Computed values

Within r2SCAN meta-GGA, WCr3B2 in Fmm2 is found to have a hull distance of 106 meV per atom, a cohesive energy of the solid of 5.33 eV atom⁻¹, a D(EF) of 0.73 per eV per atom, an unenhanced Sommerfeld coefficient γ of 10.26 mJ/(mol K²), a mass density of 9.81 g cm⁻³ and a formation energy with SOC of -0.186 eV atom⁻¹. Zr6NiSe2 in P-62m was studied in PBEsol+DMFT, where its Sommerfeld coefficient γ equals 12.384 mJ/(mol K²). TiFePdGa in F-43m was studied in r2SCAN meta-GGA, where its hull distance equals 54 meV per atom, its cohesive energy of the solid equals 4.52 eV atom⁻¹, its D(EF) equals 0.43 per eV per atom, its unenhanced Sommerfeld coefficient γ equals 4.04 mJ/(mol K²) and its mass density equals 8.36 g cm⁻³. Within r2SCAN meta-GGA, Ca3Al2As4 in Pnnm is found to have a heat capacity at constant volume (50 K) of 54.9 J/(mol K), a heat capacity at constant volume (100 K) of 130.5 J/(mol K), a heat capacity at constant volume (200 K) of 190.8 J/(mol K), a heat capacity at constant volume (298 K) of 207.9 J/(mol K), a heat capacity at constant volume (600 K) of 220.5 J/(mol K) and a heat capacity at constant volume (1000 K) of 223.2 J/(mol K).